Q: What does HSE give for interstitial H in La2YRhO6 [P21/c]?
A: The (1+/0) thermodynamic transition level above the valence band edge is 2.21 eV, the (1+/0) thermodynamic transition level below the conduction band edge is 1.42 eV, the (0/1−) thermodynamic transition level above the valence band edge is 2.39 eV and the (0/1−) thermodynamic transition level below the conduction band edge is 1.24 eV.

Task: estimate the DD-RSH-CAM result for an O-site vacancy in Sr2TiO(PO4)2 [Cc, #9] (site at 0.0 0.21 0.0, multiplicity 4, Wyckoff letter a) (remark: further charges may be stable).
Answer: (2+/1+) thermodynamic transition level above the valence band edge 4.15 eV and (2+/1+) thermodynamic transition level below the conduction band edge 2.40 eV

Task: estimate the HSE result for a H interstitial in Bi4Cu4S9 [Pnma, #62].
Answer: (1+/1−) thermodynamic transition level above the valence band edge 1.28 eV and (1+/1−) thermodynamic transition level below the conduction band edge 0.27 eV

Task: estimate the r2SCAN with HSE06 band edges result for interstitial H in La3Mo4O16F [P-1].
Answer: (1+/0) thermodynamic transition level above the valence band edge 3.83 eV, (1+/0) thermodynamic transition level below the conduction band edge 1.26 eV, (0/1−) thermodynamic transition level above the valence band edge 4.37 eV and (0/1−) thermodynamic transition level below the conduction band edge 0.72 eV

Q: What does r²SCAN give for a W dopant on a Hf site paired with interstitial O in monoclinic HfO2 (remark: W_Hf–O_i(-2) is lower with its parts further apart; the host may rearrange around W_Hf–O_i(-3))?
A: The (2−/3−) thermodynamic transition level above the valence band edge is 3.94 eV.

Task: estimate the DD-RSH-CAM result for Gd on Pd's site in Pd3P2S8 [P-3m1] (remark: further charges may be stable; 4f levels left out).
Answer: (1+/0) thermodynamic transition level above the valence band edge 2.51 eV and (1+/0) thermodynamic transition level below the conduction band edge 0.75 eV

Q: What does DD-RSH-CAM give for a Te-on-Zn antisite in Zn2TeSe [R3m, #160] (site at 0 0 0, multiplicity 3, Wyckoff letter a)?
A: The (2+/1+) thermodynamic transition level above the valence band edge is 0.39 eV, the (2+/1+) thermodynamic transition level below the conduction band edge is 1.61 eV, the (1+/0) thermodynamic transition level above the valence band edge is 0.79 eV, the (1+/0) thermodynamic transition level below the conduction band edge is 1.20 eV, the (0/1−) thermodynamic transition level above the valence band edge is 1.35 eV and the (0/1−) thermodynamic transition level below the conduction band edge is 0.65 eV.

Task: estimate the r2SCAN with HSE06 band edges result for a N dopant on an O site in α-Zn2V2O7 (frac. coords [0.22, 0.27, 0.36], Wyckoff symbol 8f).
Answer: (1+/0) thermodynamic transition level above the valence band edge 1.04 eV, (1+/0) thermodynamic transition level below the conduction band edge 3.00 eV, (0/1−) thermodynamic transition level above the valence band edge 1.93 eV and (0/1−) thermodynamic transition level below the conduction band edge 2.11 eV